Calculated properties

r2SCAN+rVV10 run on CsPdPtSe3 in C2/m finished: volume of the conventional unit cell = 665.8 Å³, number of atoms in the cell = 24
SCAN+rVV10 run on LiMgHgSb in F-43m finished: cell volume = 334.6 Å³, number of atoms in the cell = 16